Calculated properties

| formula | space group | theory | elastic tensor component C11 [GPa] | elastic tensor component C12 [GPa] | elastic tensor component C13 [GPa] | elastic tensor component C22 [GPa] | elastic tensor component C23 [GPa] | elastic tensor component C33 [GPa] |
|---|---|---|---|---|---|---|---|---|
| BaCuInSe3 | Cmcm, No. 63 | r²SCAN+rVV10 | 110 | 38.0 | 28.1 | 68.6 | 37.4 | 89.3 |